Simulation summary

Q: What does r2SCAN give for LiZnVO4 (lithium zinc vanadate) (No. 7)?
A: The net moment is 0.00 μB/formula unit.

Task: estimate the r2SCAN result for K2Co2O3F2 (No. 8).
Answer: net moment 0.00 μB/formula unit

Task: estimate the r2SCAN result for MnBiS2Cl (No. 62) (remark: not the ground state).
Answer: net moment 5.0 μB/formula unit

Task: estimate the LDA result for the uranium chromium nitride U2CrN3 (No. 71).
Answer: net moment 0.00 μB/formula unit

Task: estimate the r2SCAN result for Lu7Y8RuO16(O2)8 (No. 8) (remark: the magnetic order is undecided).
Answer: net moment 5.00 μB/formula unit

Task: estimate the HSEsol result for defect chalcopyrite HgAl2Se4 (No. 82).
Answer: net moment 0.00 μB/formula unit

Q: What does PBE give for NbTiO4 (P4/mmm)?
A: The net moment is 0.31 μB/formula unit.

Task: estimate the PBE result for intermetallic FePt2Li (No. 123) (remark: not the ground state).
Answer: net moment 3.82 μB/formula unit

Q: What does HSE06 give for Ba6Sc2Ti4O17 (P63/mmc)?
A: The net moment is 0.00 μB/formula unit.

Q: What does r²SCAN+rVV10 give for the bismuth titanium oxide Bi2Ti3O9 (No. 46)?
A: The net moment is 0.00 μB/formula unit.

Task: estimate the r2SCAN result for Mn3AsSe2 (No. 71) (remark: the magnetic order is undecided).
Answer: net moment 0.00 μB/formula unit

Q: What does r2SCAN give for the vanadium manganese arsenide VMnAs (No. 129)?
A: The net moment is 0.00 μB/formula unit.

Task: estimate the r²SCAN+rVV10 result for PbCuAsO4 (No. 2).
Answer: net moment 0.00 μB/formula unit

Q: What does r²SCAN+U give for the ruthenium vanadium oxide Ru2VO6 (No. 14) (remark: the magnetic order is undecided)?
A: The net moment is 0.97 μB/formula unit.

Q: What does r2SCAN give for Fe2SbO6 (No. 8)?
A: The net moment is 0.00 μB/formula unit.

Q: What does r2SCAN give for Nb2Zn3Al (R-3m)?
A: The net moment is 0.00 μB/formula unit.

Q: What does HSE06 give for intermetallic Zr2VCu3 (No. 166) (remark: another spin order may be lower)?
A: The net moment is 0.96 μB/formula unit.

Q: What does HSEsol give for PbMg8Hg8Zn15Se32 (P-4)?
A: The net moment is 0.00 μB/formula unit.

Q: What does r2SCAN give for hauerite (manganese disulfide) (No. 205) (remark: in its own antiferromagnetic order)?
A: The net moment is 0.00 μB/formula unit.

Q: What does r2SCAN give for Ni2In-type MnNiGa?
A: The net moment is 4.0 μB/formula unit.

Task: estimate the r²SCAN+U result for FrVMo2O8 (P-3m1).
Answer: net moment 0.00 μB/formula unit

Task: estimate the r2SCAN result for the lithium technetium fluoride Li2TcF6 (No. 162).
Answer: net moment 0.00 μB/formula unit

Q: What does r²SCAN+rVV10 give for RaThBr6 (P-1)?
A: The net moment is 0.00 μB/formula unit.

Q: What does r2SCAN give for the yttrium zinc germanide YZn2Ge2 (No. 164)?
A: The net moment is 0.00 μB/formula unit.

Task: estimate the r2SCAN result for intermetallic CoPt2Cu (No. 160) (remark: another spin order may be lower).
Answer: net moment 2.35 μB/formula unit

Q: What does r²SCAN+rVV10 give for Bi2TeSe5 (No. 63)?
A: The net moment is 0.00 μB/formula unit.

Q: What does HSE06 give for RuAg3 (P-6m2) (remark: doubtful; another spin order may be lower)?
A: The net moment is 1.41 μB/formula unit.

Q: What does HSE06 give for Rb3Hg4Ge3F19 (No. 12)?
A: The net moment is 0.00 μB/formula unit.

Task: estimate the r²SCAN+rVV10 result for LaBO2F2 (No. 5).
Answer: net moment 0.00 μB/formula unit

Task: estimate the r²SCAN+U+rVV10 result for the silver chromium fluoride AgCrF7 (No. 14) (remark: the magnetic order is undecided).
Answer: net moment 0.00 μB/formula unit

Q: What does r2SCAN give for the yttrium aluminum silicide Y4AlSi3 (No. 140) (remark: the magnetic order is undecided)?
A: The net moment is 0.61 μB/formula unit.

Q: What does r²SCAN+U+rVV10 give for the cesium copper indium chloride CsCuInCl6 (No. 5)?
A: The net moment is 1.00 μB/formula unit.